Computed values

With non-SCC DFTB (tight binding), we obtain for SiO2 (silicon(IV) oxide) [C2/c] a unit cell volume of 333.2 Å³ and a number of atoms in the cell of 24.

With SevenNet-0 (machine-learned potential), we obtain for Sc2Zr2Se5S [Pm] a volume of the conventional unit cell of 243.9 Å³, a number of formula units Z of 1 and a volume per atom of 24.39 Å³.

With r2SCAN+rVV10, we obtain for KCuSe [P-6m2] a unit-cell volume of 70.86 Å³, a number of formula units Z of 1 and a volume per atom of 23.62 Å³.

With PET-MAD-S 1.6 (machine-learned potential), we obtain for Zr2LiAu [P4/mmm] (remark: doubtful: it relaxed to a cell whose proportions differ from the given one's by over 8%) a volume of the conventional unit cell (Z = 1) of 75.70 Å³ and a volume per atom of 18.92 Å³.

Calculations on Ge2N2S [I4/mmm] with WC yield a conventional cell volume (10 atoms) of 164.5 Å³.

With GGA-PBEsol, we obtain for FeF2 (iron difluoride) [C2/m] (remark: not the ground state) a unit cell volume of 221.4 Å³ and a number of formula units Z of 6.

Calculations on ZrRhPt [P63/mmc] with PET-MAD-S 1.6 (machine-learned potential) yield a cell volume (6 atoms) of 99.34 Å³ and a volume per atom of 16.56 Å³.

Calculations on Y8Ru2CoNi [P422] with GGA-PBEsol yield a conventional cell volume (Z = 1) of 276.4 Å³.

With rev-vdW-DF2, we obtain for TaTeSe [Cm] a volume of the unit cell of 294.4 Å³, a number of formula units Z of 4 and a volume per atom of 24.53 Å³.

Calculations on Pb2ZrTiO6 [Pmm2] with GGA-PBE yield a unit cell volume (10 atoms) of 144.2 Å³.

With GGA-PBEsol, we obtain for ZrWO5 [Pm] a unit cell volume (Z = 1) of 95.89 Å³.

Calculations on BaSrHfZrO6 [P42/mmc] with GGA-PBEsol yield a conventional cell volume of 284.6 Å³ and a number of formula units Z of 2.

Calculations on SnNb2O6 [C2/c] with CHGNet 0.3.0 (machine-learned potential) yield a volume of the unit cell (Z = 4) of 493.5 Å³.

Calculations on SbSBr (antimony sulfide bromide) [Pnma] with r2SCAN0 yield a cell volume V of 337.2 Å³ and a number of formula units Z of 4.

With HSE06 hybrid DFT, we obtain for Pd2TeSe6 [P-31m] a unit cell volume of 193.9 Å³, a number of formula units Z of 1 and a volume per atom of 21.55 Å³.

With r2SCAN meta-GGA, we obtain for Tl2CoSnTe4 [I-42m] a volume of the conventional unit cell of 521.0 Å³ and a number of formula units Z of 2.

Calculations on Pt2GeSi [Pmn21] with GGA-PBE yield a cell volume of 128.9 Å³, a number of formula units Z of 2 and a volume per atom of 16.11 Å³.

Calculations on AgCuZnSnTe4 [I-4] with r2SCAN meta-GGA yield a conventional cell volume of 485.7 Å³, a number of formula units Z of 2 and a volume per atom of 30.36 Å³.

Calculations on ZrPtCu2 [P4/mmm] with r2SCAN meta-GGA yield a unit cell volume of 61.27 Å³, a number of atoms in the cell of 4 and a volume per atom of 15.32 Å³.

With PET-OMat-S (machine-learned potential), we obtain for W2MoO9 [Cmmm] a cell volume V (Z = 2) of 340.8 Å³.

With SG4, we obtain for NbAlCo2 [I-4m2] a volume of the unit cell (8 atoms) of 102.0 Å³ and a volume per atom of 12.75 Å³.

With r2SCAN meta-GGA, we obtain for Ba2MgH6 [P-3m1] a unit-cell volume of 126.8 Å³ and a number of formula units Z of 1.

With GGA-PBEsol, we obtain for Zn3CuO4 [Pm-3m] a volume of the conventional unit cell of 76.83 Å³ and a number of atoms in the cell of 8.

With r2SCAN meta-GGA, we obtain for LiBi [P4/mmm] a cell volume (2 atoms) of 47.80 Å³ and a volume per atom of 23.90 Å³.